Simulation summary

| Compound | Symmetry | Method | Volume of the unit cell (40 atoms) [Å³] | Volume per atom [Å³] |
|---|---|---|---|---|
| AgF₆Fr₂Ga | No. 225 | PET-MAD-S 1.6 (machine-learned potential) | 727.3 | 18.18 |